DFT results

compound	symmetry	theory	result
Ti4AlGeN2	P-6m2	PBEsol+DMFT	linear specific heat coefficient γ 9.896 mJ/(mol K²)
Ca4AlSn3	Pmm2	DFT (r2SCAN)	E_hull 23 meV/atom; atomization energy per atom 3.37 eV atom⁻¹; D(EF) 0.25 per eV per atom; band-structure Sommerfeld coefficient γ_band 4.64 mJ/(mol K²); mass density 3.77 g/cm3; energy of formation including the spin-orbit interaction -0.659 eV atom⁻¹
TaPdSi	Pnma	DFT (PBEsol)	frequency of the lowest Γ-point optical mode (negative values denote imaginary frequencies) 84.45 1/cm; average linear thermal expansion coefficient at 300 K 7.713 10⁻⁶/K; Grüneisen constant γ at 300 K 2.010; Cp(300 K) 69.60 J/(mol K); 298.15 K entropy 90.60 J/(mol K)
AgNiF6	R-3	r²SCAN+U	constant-volume heat capacity at 50 K 30.4 J/(mol K); constant-volume heat capacity at 100 K 80.8 J/(mol K); constant-volume heat capacity at 200 K 142.4 J/(mol K); constant-volume heat capacity at 298 K 168.0 J/(mol K); constant-volume heat capacity at 600 K 190.4 J/(mol K); constant-volume heat capacity at 1000 K 196.0 J/(mol K)
ScMg3	P4/mmm	DFT (r2SCAN)	E_hull 0.0 meV/atom; atomization energy per atom 2.32 eV atom⁻¹; D(EF) 0.71 per eV per atom; band-structure Sommerfeld coefficient γ_band 6.72 mJ/(mol K²); mass density 2.15 g/cm3
La3Zn4Ge4	C2/m	DFT (r2SCAN)	E_hull 27 meV/atom; atomization energy per atom 3.68 eV atom⁻¹; D(EF) 0.27 per eV per atom; band-structure Sommerfeld coefficient γ_band 6.9 mJ/(mol K²); mass density 6.80 g/cm3
Pt2CoNi	C2/m	PBEsol+DMFT	linear specific heat coefficient γ 111.84 mJ/(mol K²)
ZrTiPdAg	P4mm	DFT (r2SCAN)	E_hull 42 meV/atom; atomization energy per atom 4.67 eV atom⁻¹; D(EF) 0.43 per eV per atom; band-structure Sommerfeld coefficient γ_band 4.04 mJ/(mol K²); mass density 8.26 g/cm3